Simulation summary

Q: What does r²SCAN give for SrHg4F12 (space group Im-3)?
A: The Sr 4d projected DOS at the Fermi level (states/eV per Sr atom) is 0.006, the Hg 5d projected DOS at the Fermi level (states/eV per Hg atom) is 0.48 and the F 2p projected DOS at the Fermi level (states/eV per F atom) is 0.29.

Q: What does r2SCAN+rVV10 shifted to the HSE06 gap give for cesium hexabromoselenate (space group Fm-3m)?
A: The α at 589 nm (direct transitions only) is 0.00 per μm and the ideal solar cell efficiency η (thickness L = 0.5 μm, direct absorption) is 6.8 %.

Task: estimate the r²SCAN result for Ta5NbMo6 (space group Immm) (-1.5% biaxial strain in the (100) plane).
Answer: volume per atom 16.5 Å3/atom

Q: What does r²SCAN give for Ca3HfZr2N6 (space group C2/m)?
A: The dE_g/dP is -8.8 meV/GPa, the theoretical dE_g/d ln V is 1.56 eV, the theoretical aV (lowest direct gap) is 1.24 eV and the inverse volume compressibility is 177 GPa.

Task: estimate the r²SCAN result for Zr2Rh (space group Pnma).
Answer: C_abs/V of a small sphere in water (400–700 nm) 13 μm²/μm³ and C_abs/V of a small sphere in water (700–1350 nm) 4.9 μm²/μm³

Task: estimate the r2SCAN+U result for Ca3Cr2Si3O12 (space group Ia-3d) (remark: without LO-TO splitting).
Answer: highest optical phonon frequency at Γ 1002 1/cm

Q: What does r2SCAN+SOC give for electrons in Ag2CdSnTe3S (space group Cm) (remark: The undoped crystal's own electrons and holes change the coefficient by 10 μV/K or more up to 10¹⁸ per cm³ at 600 K and up to 10¹⁹ at 900 K, and the second set's often at heavier doping and lower temperature too. Those values hang on the gap, and on giving electrons and holes the same relaxation time. r2SCAN usually makes a gap too narrow. HSE06 gives these bands a gap of 0.57 eV)?
A: The thermopower S with 1e+18 carriers/cm³ at 300 K is -187 μV K⁻¹, the thermopower S with 1e+19 carriers/cm³ at 300 K is -74 μV K⁻¹ and the thermopower S with 1e+20 carriers/cm³ at 300 K is -49 μV K⁻¹.

Task: estimate the r2SCAN+rVV10 result for Zr(0001) [P63/mmc]/TaS2(0001) [P63/mmc], lattice match 2.
Answer: ideal work of separation 3.13 J/m2, closest atomic contact across the interface 2.51 Å and V_CPD -1.79 eV